Q: What does HSE06 give for In2Ga2S5Se [C2] (remark: doubtful: the cell isn't fully relaxed)?
A: The average volume per atom is 20.6 Å^3/atom.

Q: What does r2SCAN give for YZn11Ge [C2/m, monoclinic]?
A: The L* is 88, the CIE a* is -1, the CIELAB b* is 0.00 and the C*ab is 1.

Q: What does optB88-vdW give for CeAl2 (cerium dialuminide) [Fd-3m, cubic]?
A: The formation energy per atom is -0.47 eV per atom.
In the lab, it shows a formation enthalpy of -39 kcal/mol (298 K).

Q: What does r2SCAN with HSE06 band edges give for a N dopant on an O site (NO) in Mg5CdO6 [C2/m, monoclinic] (site 4i at 0.24 0 0.77)?
A: The number of unpaired electrons in the +1 charge state is 2, the number of unpaired electrons in the 0 charge state is 1 and the number of unpaired electrons in the -1 charge state is 0.00.